TaNb2Mo3 [Pmma], neutral Ta-on-Mo antisite (site 2 of 3), 24-atom cell, from the pure elements by r2SCAN => formation energy 0.07 eV
V3MoO6 [R3], neutral Vac_{V}, V-rich by r2SCAN+U => formation energy 3.76 eV
La2Au12Ga7 [P-3], neutral Ga vacancy, Ga-rich by r2SCAN => formation energy 0.82 eV